* monoclinic LiAl4O5(OH)3 (Cm): r2SCAN meta-GGA hydrostatic charge constant (d_h) 6.7 pC/N, largest shear piezoelectric strain constant 4.3 pC/N, maximum thickness-shear mode (TSM) coupling k² 3.9 %
* Lu3AlO6 (Cmc21): r²SCAN+rVV10 hydrostatic charge constant (d_h) 0.0 pC/N, minimum principal converse piezoelectric coefficient d with the field along the polar axis -1.4 pC/N, largest shear piezoelectric strain constant 6.6 pC/N, maximum thickness-shear mode (TSM) coupling k² 2.3 %